compound; symmetry; system; functional; result
MgSc2Pd3 intermetallic; P4/mmm, no. 123; under uniaxial strain of +3.6% in the [110] direction; PBEsol+DMFT; Sommerfeld constant 7.098 mJ/(mol K²)
TlBSe3; Cc, no. 9; -; r2SCAN meta-GGA; "Cv (T = 50 K) 53.0 J/(mol K); Cv (T = 100 K) 77.5 J/(mol K); Cv (T = 200 K) 99.0 J/(mol K); Cv (T = 298 K) 109.5 J/(mol K); Cv (T = 600 K) 120.0 J/(mol K); Cv (T = 1000 K) 123.0 J/(mol K)"